Computed values

With r²SCAN+U, we obtain for BaW6O18 (C2/m) an electronic DOS at the Fermi energy of 0.11 per eV per atom.
Calculations on tetragonal InNbTi₂ (P4/mmm) with r²SCAN yield an electronic DOS at the Fermi energy of 0.87 per eV per atom.
With r²SCAN, we obtain for orthorhombic Ga₉Co₄Y₁₁ (Cmmm) an electronic DOS at the Fermi energy of 0.48 per eV per atom.
Calculations on tetragonal Zn₃Ca₅ (P4/mmm) with r²SCAN yield an electronic DOS at the Fermi energy of 0.79 per eV per atom.
With r²SCAN, we obtain for monoclinic ScMn₂Se₃ (C2/m) an electronic DOS at the Fermi energy of 0.18 per eV per atom.
Calculations on monoclinic MnLa₂C₂ (C2/m) with r²SCAN yield an electronic DOS at the Fermi energy of 0.35 per eV per atom.
Calculations on Ba3Pd4In2 (C2/m) with r²SCAN yield an electronic DOS at the Fermi energy of 0.43 per eV per atom.
Calculations on Ca2YGa8 (Immm) with r²SCAN yield an electronic DOS at the Fermi energy of 0.30 per eV per atom.
With r²SCAN, we obtain for hexagonal CuSrGe (P6̄m2) an electronic DOS at the Fermi energy of 0.59 per eV per atom.
Calculations on orthorhombic Ga₉Mn₂Sc₃ (Immm) with r²SCAN yield an electronic DOS at the Fermi energy of 0.32 per eV per atom.
With r²SCAN, we obtain for monoclinic Pt₂Ni₅Co₂ (C2/m) an electronic DOS at the Fermi energy of 0.95 per eV per atom.
Calculations on orthorhombic PdBa₃P₄ (Immm) with r²SCAN+rVV10 yield an electronic DOS at the Fermi energy of 0.24 per eV per atom.
Calculations on orthorhombic InPd₂Ba (Pmmn) with r²SCAN yield an electronic DOS at the Fermi energy of 0.34 per eV per atom.
With r²SCAN, we obtain for monoclinic PdAsSe (P2₁/c) an electronic DOS at the Fermi energy of 0.42 per eV per atom.
With r²SCAN, we obtain for tetragonal AlAg₂La₅ (I4/mcm) an electronic DOS at the Fermi energy of 1.04 per eV per atom.
With r²SCAN, we obtain for orthorhombic PdTi₃C (Imma) an electronic DOS at the Fermi energy of 0.41 per eV per atom.